DFT results

- BaSrTa₂O₆ in P4/mmm: DFT-PBE cell volume V 137.1 Å³, number of formula units Z 1, volume per atom 13.71 Å³
- Co3Pt4Sb in I4/mmm: DFT-r2SCAN cell volume V (16 atoms) 233.8 Å³
- V in Im-3m: AM05 cell volume V 25.89 Å³, number of atoms in the cell 2, volume per atom 12.95 Å³
- Mg₂Hg₄Se₅S in P1: DFT-r2SCAN cell volume V 333.4 Å³, number of formula units Z 1, volume per atom 27.78 Å³
- β-Bi₂Mo₂O₉: BLYP cell volume V (Z = 8) 1699 Å³
- Hf₂SiPTe₂ in P-4m2: HSE06+D3(BJ) cell volume V (6 atoms) 123.4 Å³
- ordered Ga₁.₅Al₀.₅PBi in Amm2: MACE-MPA-0 (machine-learned potential) (remark: doubtful: it relaxed to a cell whose proportions differ from the given one's by over 8%) cell volume V 420.5 Å³, number of atoms in the cell 16
- Pb₂OICl in Cmme: r2SCAN+rVV10 cell volume V 538.2 Å³, number of atoms in the cell 20
- LaSn2 in P-3m1: DFT (LDA) cell volume V (Z = 1) 84.90 Å³, volume per atom 28.30 Å³
- BaTiN₂ in P4/nmm: DFT-HSE06 cell volume V 126.5 Å³, number of atoms in the cell 8
- half-Heusler MgCuBi: PET-MAD-S 1.6 (machine-learned potential) cell volume V 257.0 Å³, number of atoms in the cell 12
- Cu2S in P63/mcm: DFT-HSE06 cell volume V (Z = 6) 305.3 Å³
- Ba₃Al₂GeSi in Imm2: PET-MAD-S 1.6 (machine-learned potential) cell volume V 443.7 Å³, number of formula units Z 2, volume per atom 31.70 Å³
- VPt2Se4Te2 in C2/m: optPBE-vdW cell volume V 430.3 Å³, number of formula units Z 2
- YScAl₂N₄ in Pmm2: PET-MAD-S 1.6+D3(BJ) (machine-learned potential) cell volume V 84.90 Å³, number of formula units Z 1, volume per atom 10.61 Å³
- VPd5 in Cmmm: DFT-r2SCAN cell volume V (Z = 2) 175.9 Å³
- Pt₉Si in C2/m: DFT-r2SCAN cell volume V 2474 Å³, number of atoms in the cell 160
- TaMoAsP in Imm2: DFT-r2SCAN cell volume V 127.3 Å³, number of atoms in the cell 8
- Sb₄Se₃Te₃ in Pmn2₁: PBE+D3(BJ) cell volume V 576.6 Å³, number of formula units Z 2
- BiAlPAs in Cc: DFT-r2SCAN cell volume V (16 atoms) 407.0 Å³
- molybdenum phosphide in P-6m2: DFT-PBEsol cell volume V 28.21 Å³, number of atoms in the cell 2
- CaZnBiF in P4/nmm: DFT-PBEsol cell volume V (Z = 2) 163.1 Å³
- RhAuSnBi₃ in Cm: DFT-r2SCAN cell volume V (12 atoms) 305.6 Å³
- bismuth monotelluride in Fm-3m: TM cell volume V 262.1 Å³, number of atoms in the cell 8, volume per atom 32.77 Å³